zincblende GeC / MACE-MPA-0 (machine-learned potential) / cell volume 98.88 Å³ / number of atoms in the cell 8 / volume per atom 12.36 Å³
SnZnAsP in Cc / r2SCAN+rVV10 / unit cell volume 377.8 Å³ / number of formula units Z 4
MgSr5 in P-6m2 / MS1 / unit cell volume 315.2 Å³ / number of atoms in the cell 6
HfCrCN in Imma / DFT-PBEsol (remark: doubtful: it relaxed to a cell whose proportions differ from the given one's by over 8%) / cell volume 166.5 Å³ / number of formula units Z 4
InCa3P3 in Pnma / r2SCAN+rVV10 / volume of the conventional unit cell 667.0 Å³ / number of atoms in the cell 28 / volume per atom 23.82 Å³
VTa3Ti4N4 in I4mm / SevenNet-0 (machine-learned potential) / unit cell volume 306.7 Å³ / number of atoms in the cell 24
VTiNa4F10 in C2/m / MACE-MPA-0 (machine-learned potential) / cell volume 470.4 Å³ / number of formula units Z 2 / volume per atom 14.70 Å³
Cu2Nb3 in I4/mmm / vdW-DF-cx / cell volume V (Z = 2) 153.7 Å³
zircon ThGeO4 / SevenNet-0 (machine-learned potential) / unit cell volume (24 atoms) 352.5 Å³ / volume per atom 14.69 Å³
AlMg3Ba4 in P4/mmm / DFT-PBEsol / unit cell volume 299.9 Å³ / number of atoms in the cell 8
Sc5Ni4Cu in P4/mmm / DFT-r2SCAN / unit cell volume 158.5 Å³ / number of atoms in the cell 10
AgTlS in P4/nmm / DFT-PBEsol / conventional cell volume (Z = 2) 134.8 Å³
ferroelectric LiTaO3 in R3c / PET-OMat-S (machine-learned potential) / volume of the unit cell (hexagonal axes) 324.6 Å³ / number of formula units Z 6 / volume per atom 10.82 Å³
SrCsAs in Pnma / r2SCAN+rVV10 / volume of the unit cell (12 atoms) 442.0 Å³
Sc2CaSi2 in P4mm / PET-OMAD-S (machine-learned potential) / cell volume V (Z = 1) 144.5 Å³
B2As in C2/m / r2SCAN+rVV10 / conventional cell volume (36 atoms) 458.3 Å³